formula, space group, system, method, remark, result
BaNi2F6, P-31m, -, r2SCAN+U, -, CBM effective mass 13.00 mₑ
Al3RuY8, P63mc, 99Ru Mössbauer spectrum, r²SCAN, -, Ru isomer shift relative to Ru metal 0.14 mm/s; signed quadrupole coupling constant (QCC) of Ru 0.11 mm/s; EFG tensor eigenvalue Vzz for Ru 1.45 ×10²¹ V/m²; EFG asymmetry parameter η at the Ru site 0.00
Ag2Ba2TeSeF2, P4mm, -, r2SCAN shifted to the HSE06 gap, -, "calculated absorption edge offset above Eg 0.05 eV; optical absorption edge at 10 μm⁻¹ (direct transitions only) 3.33 eV; direct contribution to the absorption coefficient at 589 nm 0.00 per μm; ideal solar cell efficiency η (thickness L = 0.5 μm, direct absorption) 15.7 %"
Ge3Te2Se, C2/m, -, r2SCAN with spin–orbit coupling, "The undoped crystal's own electrons and holes change the coefficient by 10 μV/K or more up to 10¹⁸ per cm³ at 300 K, up to 10¹⁹ at 600 K and up to 10²⁰ at 900 K, and the second set's often at heavier doping and lower temperature too. Those values hang on the gap, and on giving electrons and holes the same relaxation time. r2SCAN usually makes a gap too narrow. HSE06 gives these bands a gap of 0.31 eV", "thermopower S (undoped, best-conducting direction, 300 K) 113 μV/K; thermopower S (undoped, best-conducting direction, 600 K) 63 μV/K; thermopower S (undoped, best-conducting direction, 900 K) 54 μV/K; 300 K undoped thermopower along the axis of second-highest σ 127 μV/K; 600 K undoped thermopower along the axis of second-highest σ 72 μV/K; 900 K undoped thermopower along the axis of second-highest σ 50 μV/K"
InCa2Cs3Cl9, P-3m1, -, r2SCAN+rVV10, -, ab-plane hole mass 6.3 mₑ; c-axis hole effective mass 36 mₑ
GaZr2Sb3, P-4m2, -, r²SCAN, "metallic, and in good metals electrons carry most of the heat", electronic heat conductivity λe at 300 K by the Wiedemann–Franz–Lorenz law 23 W/(m K); ratio of bulk modulus to shear modulus 1.45; longitudinal sound velocity 4.97 km/s; shear-wave speed cs 2.98 km/s; average sound velocity 3.30 km/s; Debye temperature 348 K; theoretical minimum κL 0.76 W/(m K)
Co5Zr3Si, P-3m1, -, r²SCAN, -, volume 13.9 Å^3/atom
A15 V3Au, Pm-3n, -, r²SCAN, -, average V Bader charge 0.68 e; average Au Bader charge -2.04 e
RuRh2IrGa4, R-3m, -, r²SCAN, -, CIELAB lightness L* 75; CIE a* -1; color parameter b* 1; metric chroma C*ab 1
NaSc4N3, R-3m, -, r²SCAN, -, enthalpy of formation -1.57 eV per atom
K2CN4O5, P21/c, -, r²SCAN, -, CBM effective mass 5.80 mₑ
Ga3Rh4ScLa2, P-4m2, -, r²SCAN, -, mean imaginary part of the interband dielectric function from 800 to 2500 nm 30
Zn3AuSc2, Pmm2, -, r²SCAN, "metallic, and in good metals electrons carry most of the heat", ratio of bulk modulus to shear modulus 1.83; longitudinal sound velocity 4.64 km/s; shear-wave speed cs 2.61 km/s; average sound velocity 2.91 km/s; Debye temperature 333 K; theoretical minimum κL 0.81 W/(m K)
Hf4GaS8, R-3m, -, r²SCAN, -, ε2 at 3 eV excluding the intraband (Drude) term 14; ε2 at 5 eV excluding the intraband (Drude) term 4.9
2D heterostructure Mo0.75W0.25S2/GaSe, -, -, r2SCAN+rVV10, -, binding energy Eb 14.80 meV Å⁻²; separation between the two sheets 3.492 Å; interfacial dipole shift 0.048 eV
In8PtPd3Zr4, I4/mmm, -, r²SCAN, -, density ρ 9.471 g/cm³; avg. NN distance rNN 2.894 Å; lattice constant a 6.493 Å; c-axis length 14.95 Å; average bond length from Pd to its 8 closest atoms 2.823 Å; average bond length from Pt to its 8 closest atoms 2.823 Å